Ti3Cr2MoN6 (P-6) / PBEsol / magnetic moment 0.49 μB per formula unit
YGe4 (P-3m1) / r2SCAN / magnetic moment per formula unit 0.00 μB
FrUZrTe5 (Pmma) / r2SCAN+rVV10 / magnetic moment 2.22 μB per formula unit
NiBe3O (P-4m2) / r2SCAN (remark: the magnetic order is undecided) / net moment 0.02 μB/formula unit
Lu2MnCo2 (Immm) / r2SCAN (remark: other calculations of this phase find no net moment) / total magnetic moment per formula unit 4.68 μ_B
Mg2HgIn2 (I4/mmm) / r2SCAN+rVV10 / M_tot 0.00 μB per formula unit
Nd2Fe15Co2 (R-3m) / r2SCAN (remark: 4f moments left out) / total magnetic moment per formula unit 42.11 μB
Ti4C3 (C2/m) / r2SCAN / total magnetic moment 0.00 μB/formula unit
Co4Pd3Ni (Immm) / PBEsol (remark: another spin order may be lower) / total magnetic moment 8.89 μB per formula unit
NaSiH3 (silylsodium) (R3m) / PBE / magnetic moment 0.00 μB/formula unit
CsMn2O3 (R-3m) / r2SCAN (remark: another spin order may be lower) / magnetic moment 7.90 μB per formula unit
Na2MgMnF6 (P21/c) / r2SCAN+U (remark: the magnetic order is undecided) / net magnetic moment 5.0 μB/formula unit